First-principles data

A neutral tellurium-on-tin antisite in SnGeTe3 in P-31m (calculated in a cell of 30 atoms) was studied in r²SCAN+rVV10, where its D(E) averaged from about 0.4 eV below to about 0.4 eV above E_F equals 0.278 states/eV per atom.
Hf2TiNi4Ge4 in Immm was studied in SG4, where its D(E) averaged from about 0.4 eV below to about 0.4 eV above E_F equals 0.449 states/eV per atom.
Within r²SCAN, Li3AgGa2Al3 in P-62m is found to have a D(E) averaged from about 0.4 eV below to about 0.4 eV above E_F of 0.266 states/eV per atom.
La3Te2O in C2/m was studied in GGA-PBEsol, where its D(E) averaged from about 0.4 eV below to about 0.4 eV above E_F equals 0.495 states/eV per atom and its Γ-point frequency of the computational cell's topmost phonon branch equals 231.7 cm-1.
A neutral B-on-Co antisite in Sc2Co6B in Fm-3m (36-atom cell) was studied in HSE, where its D(E) averaged from about 0.4 eV below to about 0.4 eV above E_F equals 0.293 states/eV per atom, its DOS spin polarization near E_F equals -24.92 %, its net spin magnetization integrated over the cell equals 25.69 Bohr magnetons and its highest spin moment of any atom equals 1.819 Bohr magnetons.
Iron incorporated on the iridium sublattice (next to 6 Hf, 4 Ir and 2 Mg) in intermetallic MgHf5Ir6 in C2/m (on 1 of 12 sublattice sites) was studied in DFT-LDA, where its D(E) averaged from about 0.4 eV below to about 0.4 eV above E_F equals 0.619 states/eV per atom.
Within r²SCAN+D3(BJ)-ATM, a neutral vacant magnesium site (next to 6 Ga, 2 In and 4 Mg) in intermetallic Mg6InGa5 in C2/m (calculated in a cell of 24 atoms) is found to have a D(E) averaged from about 0.4 eV below to about 0.4 eV above E_F of 0.342 states/eV per atom.
Within r²SCAN+rVV10, calcium palladium silicide (Ca2Pd2Si) in Fdd2 is found to have a D(E) averaged from about 0.4 eV below to about 0.4 eV above E_F of 0.374 states/eV per atom.